First-principles data

- Cd2Zn6S5Te3 [#156]: PET-MAD-S 1.6 (machine-learned potential) unit cell volume 387.4 Å³, number of formula units Z 1
- Ca2CuIn [P4/mmm]: PBEsol unit cell volume 97.28 Å³, number of formula units Z 1
- Hf2TaNbC4 [#44]: PET-OMAD-S (machine-learned potential) conventional cell volume 369.2 Å³, number of formula units Z 4
- InSbTe4 [#65]: r2SCAN conventional cell volume (Z = 2) 429.7 Å³
- Zr3I4Br2 [#157]: r2SCAN volume of the conventional unit cell (9 atoms) 298.9 Å³, volume per atom 33.21 Å³
- K6CaHg4Se4 [P-43m]: r²SCAN+rVV10 cell volume V 477.4 Å³, number of formula units Z 1, volume per atom 31.83 Å³
- KTa4Re2Sb4 [P4/mmm]: r²SCAN+rVV10 volume of the conventional unit cell 261.7 Å³, number of atoms in the cell 11
- millerite (NiS) [R3m]: LDA conventional cell volume (hexagonal axes) 229.9 Å³, number of atoms in the cell 18
- MnNi6Ga [P-6m2]: r2SCAN cell volume V 89.60 Å³, number of atoms in the cell 8, volume per atom 11.20 Å³
- Zr2SnP [#194]: PBEsol cell volume V (8 atoms) 164.4 Å³
- Mg2Zn3Al [#166]: PET-MAD-S 1.6 (machine-learned potential) unit cell volume (hexagonal axes) 297.2 Å³, number of formula units Z 3, volume per atom 16.51 Å³
- LiScO2 [I41/amd]: r²SCAN+rVV10 volume of the unit cell 160.5 Å³, number of formula units Z 4
- PSI [#156]: PBEsol+D3(BJ) volume of the conventional unit cell (Z = 1) 67.07 Å³
- wurtzite magnesium selenide [#186]: PET-OMat-S (machine-learned potential) unit cell volume 107.8 Å³, number of atoms in the cell 4
- VSi2O6 [#2]: r²SCAN+rVV10 cell volume 218.3 Å³, number of atoms in the cell 18
- MgTi5O8 [#216]: r2SCAN cell volume V (Z = 4) 609.3 Å³, volume per atom 10.88 Å³